4H SiC(11$\bar{2}$0) with a Hf$_3$Te$_2$(001) overlayer was studied in r2SCAN+rVV10 (remark: this method failed a lab check: work of separation), where its work of separation equals 0.641 J/m².

Within r2SCAN+rVV10, HfS$_3$(001) with an As$_2$Se$_3$(010) overlayer is found to have a work of separation of 0.27 J/m², a shortest distance across of 3.40 Å and an interface dipole of 0.06 eV.

Within r2SCAN+rVV10, Pt$_2$Si(101) with a Mn$_2$Au(110) overlayer is found to have a work of separation of 2.72 J/m², a shortest distance across of 2.51 Å and a contact potential of -0.24 eV.

Within r2SCAN+rVV10, Rh(100) with an YSb(100) overlayer is found to have a work of separation of 2.98 J/m², a shortest distance across of 2.64 Å and a contact potential of -1.06 eV.

cubic GeTe(110) with a cubic BN(110) overlayer was studied in r2SCAN+rVV10, where its work of separation equals 0.304 J/m², its shortest distance across equals 3.28 Å and its interface dipole equals -0.0154 eV.

SnO$_2$(110) with a K$_2$PaF$_7$(001) overlayer was studied in r2SCAN+rVV10, where its work of separation equals 1.12 J/m², its shortest distance across equals 2.10 Å and its interface dipole equals -0.968 eV.

SrCaSi(001) with a Sn(110) overlayer was studied in r2SCAN+rVV10 (remark: this method failed a lab check: work of separation), where its work of separation equals 1.58 J/m².

MgSb$_2$O$_6$(001) with an YAg(110) overlayer was studied in r2SCAN+rVV10 (remark: this method failed a lab check: work of separation), where its work of separation equals 4.92 J/m².